vulcanite CuTe in Pmmn; r²SCAN; conventional cell volume 96.48 Å³; number of formula units Z 2
HfAg₂Rb₂Te₄ in C222; r²SCAN; conventional cell volume (Z = 2) 638.4 Å³
TaSi₂ in Fddd; r²SCAN; conventional cell volume (24 atoms) 349.2 Å³
YZr7 in Immm; MACE-MPA-0 (machine-learned potential); conventional cell volume (16 atoms) 386.6 Å³; volume per atom 24.16 Å³
AgAlCl4 in I-4; r²SCAN; conventional cell volume 341.8 Å³; number of formula units Z 2
Lu₂Si₂O₇ in Fd3̄m; MACE-MPA-0 (machine-learned potential); conventional cell volume (88 atoms) 870.5 Å³
FeBa₂SbO₆ in R3̄m; r²SCAN; conventional cell volume (hexagonal axes) 847.2 Å³; number of atoms in the cell 60
Na₄P₂S₆ in C2/m; r2SCAN+rVV10; conventional cell volume (Z = 2) 530.6 Å³; volume per atom 22.11 Å³
Ba2CuAs in Fm-3m; r²SCAN; conventional cell volume (Z = 4) 496.1 Å³
Ba2YCu4O8 in Cmmm; r²SCAN; conventional cell volume 402.9 Å³; number of formula units Z 2
Ta₂MnCa₂O₈ in C2/c; r2SCAN+U; conventional cell volume 655.7 Å³; number of formula units Z 4
NaRuO₅As in C2/c; r²SCAN; conventional cell volume (32 atoms) 382.4 Å³
AlGaNP in P3m1; optB88-vdW; conventional cell volume (8 atoms) 125.6 Å³; volume per atom 15.69 Å³
C₆H₁₁NO₂ in P1̄; r2SCAN+D3(BJ); conventional cell volume 301.8 Å³; number of formula units Z 2
ZrSSe in P3m1; PBE+D3(BJ); conventional cell volume (Z = 1) 68.84 Å³
TiHfCl₈ in P2; PBE+D3(BJ); conventional cell volume 259.3 Å³; number of formula units Z 1
In₂ZnSc in P4/mmm; PBEsol; conventional cell volume 78.37 Å³; number of atoms in the cell 4
Sb₃AsSe₃ in R3̄m; rev-vdW-DF2; conventional cell volume (hexagonal axes, Z = 6) 1130 Å³
YSbO₄ in I4₁/a; r2SCAN+D3(BJ); conventional cell volume 298.8 Å³; number of formula units Z 4
Ir₄Sc₇Y₃ in C2/m; r²SCAN; conventional cell volume 622.2 Å³; number of formula units Z 2
InLiGeF₆ in P312; LC-ωPBE; conventional cell volume 143.0 Å³; number of formula units Z 1
Pd3Au4Zn2 in C2/m; r²SCAN; conventional cell volume 294.5 Å³; number of atoms in the cell 18
PtNb₃Ta₂ in Cmmm; r²SCAN; conventional cell volume 209.2 Å³; number of formula units Z 2
hexagonal Ni₃N; r²SCAN; conventional cell volume (Z = 2) 76.80 Å³